Task: estimate the HSEsol result for Zn3BeTe4 (P-43m).
Answer: calculated Eg (direct) 2.73 eV, calculated band-gap energy (incl. SOC) 2.40 eV, density ρ 5.63 g/cm3 and E_compound − E_competing phases 14 meV per atom

Task: estimate the DFT-HSE06 result for Tutton salt K2Co(SeO4)2·6H2O.
Answer: calculated Eg (direct) 4.68 eV

Q: What does DFT-HSE06 give for PbMn(PO4)2 (C2/m)?
A: The calculated Eg (direct) is 3.22 eV and the calculated band-gap energy (incl. SOC) is 3.21 eV.

Task: estimate the r²SCAN+U result for Cs2Pu3O8(TeO3)2 (P-1, triclinic).
Answer: calculated Eg (direct) 1.51 eV and calculated band-gap energy (incl. SOC) 1.41 eV

Task: estimate the DFT-r2SCAN result for Sn3BN5 (Pnma, orthorhombic).
Answer: calculated Eg (direct) 0.92 eV

Task: estimate the DFT-HSE06 result for ordered Rb0.25K0.5Na0.25H (Cmcm, orthorhombic).
Answer: calculated Eg (direct) 4.30 eV and calculated band-gap energy (incl. SOC) 4.29 eV

Task: estimate the DFT-HSE06 result for Cs3SrMn2Br9 (P-3m1, trigonal).
Answer: calculated Eg (direct) 4.93 eV

Q: What does DFT-HSE06 give for RbUIrO6 (Imma)?
A: The calculated Eg (direct) is 1.15 eV.

Q: What does DFT-HSE06 give for ZrSnO4 (Cmmm, orthorhombic)?
A: The calculated Eg (direct) is 3.90 eV, the calculated band-gap energy (incl. SOC) is 3.90 eV and the calculated lowest direct energy gap with spin–orbit effects is 3.90 eV.

Task: estimate the DFT-HSE06 result for Fe4OF7 (P21).
Answer: calculated Eg (direct) 1.72 eV

Task: estimate the DFT-HSE06 result for AcTiTaO6 (C2).
Answer: calculated Eg (direct) 5.24 eV, calculated band-gap energy (incl. SOC) 5.11 eV and calculated lowest direct energy gap with spin–orbit effects 5.20 eV

Task: estimate the DFT-HSE06 result for GeB3 (Imma, orthorhombic).
Answer: calculated Eg (direct) 2.36 eV and calculated band-gap energy (incl. SOC) 2.35 eV

Q: What does DFT-HSE06 give for Cs3AmF8 (I4/mmm)?
A: The calculated Eg (direct) is 2.43 eV.